Simulation summary

We ran Boltzmann equation in r2SCAN+rVV10 on AgHg2InTe4 (I-42m) (remark: without scattering by electrons) and found that its anisotropy factor κ_lat(max)/κ_lat(min) at room temperature from the BTE with the r2SCAN meta-GGA is 1.16, its r2SCAN BTE phonon thermal conductivity κ_ph in the direction of poorest heat conduction at room temperature is 0.60 W/m·K and its r²SCAN+rVV10 κ_l,avg at room temperature is 0.669 W/m·K.
When AlEr2S (Cmcm) is calculated with Boltzmann equation in r2SCAN (remark: without scattering by electrons; metallic, and in good metals electrons carry most of the heat; the lattice part leaves out scattering by electrons, so may be too high), the anisotropy factor κ_lat(max)/κ_lat(min) at room temperature from the BTE with the r2SCAN meta-GGA is 1.74, the r2SCAN BTE phonon thermal conductivity κ_ph in the direction of poorest heat conduction at room temperature is 5.85 W/m·K and the isotropic average of the lattice thermal conductivity at room temperature at the r2SCAN level is 8.25 W/m·K.